Simulation summary

Crystal, Space group, Method, Bandwidth of hyperbolic dispersion [eV], "Mean ε2 over 800–2500 nm (interband only, no Drude term)"
BaGa4Al3 intermetallic, P4/mmm, r²SCAN, 0.00, 44
BaZn2In intermetallic, R3m, r²SCAN, 0.21, 30
calcium scandium niobium nitride (Ca4ScNb3N8), R-3m, r²SCAN, 0.00, 3.1
GaAl4 intermetallic, I4/mmm, r²SCAN, 0.00, 57
YScInGa intermetallic, P4mm, r²SCAN, 0.00, 32
FeAuAl2, P4/mmm, r²SCAN, 0.00, 35
Sc5Ni2Al4 intermetallic, Pbam, r²SCAN, 0.00, 34
scandium rhodium telluride (Sc6RhTe2), P-62m, r²SCAN, 0.00, 33
Ag3Al5 intermetallic, Cm, r²SCAN, 0.00, 93
nickel gallium silicide (Ni6GaSi), P4/mmm, r²SCAN, 0.00, 64
BaSr3In4, P4/mmm, r²SCAN, 0.00, 25
C4N3OZr8, R-3m, r²SCAN, 0.00, 18